First-principles data

| Crystal | Space group | Theory | R(450 nm) [%] | R(550 nm) [%] | R(633 nm) [%] | R(650 nm) [%] |
|---|---|---|---|---|---|---|
| Pd<sub>2</sub>La<sub>3</sub>Ge<sub>3</sub> | Cmcm | DFT-r2SCAN | 41 | 44 | 46 | 46 |
| AgCu<sub>4</sub>Ca | F-43m | DFT-r2SCAN | 59 | 58 | 61 | 63 |
| Ni<sub>4</sub>CaAs<sub>2</sub> | R-3m | DFT-r2SCAN | 46 | 48 | 57 | 57 |
| Zn<sub>2</sub>Pd<sub>2</sub>Ca | I4/mmm | DFT-r2SCAN | 53 | 67 | 70 | 71 |
| PdIr<sub>3</sub>Sc<sub>4</sub> | P4/mmm | DFT-r2SCAN | 34 | 51 | 63 | 64 |
| TaNb2W | Fm-3m | DFT-r2SCAN | 52 | 54 | 54 | 54 |
| LaPdP | P63/mmc | DFT-r2SCAN | 38 | 47 | 49 | 49 |
| GaRuZr | P-62m | DFT-r2SCAN | 50 | 52 | 54 | 55 |